Calculated properties

With r²SCAN with independent particles and HSE06's gap, we obtain for BiRhO<sub>3</sub> (Cmcm) (gap: HSE06, wavelength: 589, thickness: 500) a polarization anisotropy of the absorption onset of 0.09 eV, a linear absorption coefficient at a wavelength of 589 nm of 0.00 per μm, a maximum theoretical power conversion efficiency (PCE) of a solar absorber layer 500 nm thick of 13.4 % and an ε<sub>∞</sub> (IPA) of 8.29.